Computed values

| compound | space group | case | method | volume per atom [Å3/atom] |
|---|---|---|---|---|
| Ca6As2PI3 | C2/m | - | LDA | 29 |
| ordered GaP0.5As0.25Sb0.25 | Pmm2 | -1% (100) biaxial strain | GFN1-xTB (tight binding) | 24 |